First-principles data

r²SCAN run on YbOs2P2 in I4/mmm finished: R(450 nm) = 43 %, R(550 nm) = 39 %, R(633 nm) = 40 %, R(650 nm) = 41 %
r²SCAN run on tetragonal CuPd3Mg2 in P4/mmm finished: R(450 nm) = 57 %, R(550 nm) = 61 %, R(633 nm) = 65 %, R(650 nm) = 66 %
r²SCAN run on hexagonal NiDyP in P6_3/mmc finished: R(450 nm) = 32 %, R(550 nm) = 38 %, R(633 nm) = 54 %, R(650 nm) = 55 %
r²SCAN run on tetragonal RuNi2Nb in P4/mmm finished: R(450 nm) = 63 %, R(550 nm) = 66 %, R(633 nm) = 68 %, R(650 nm) = 68 %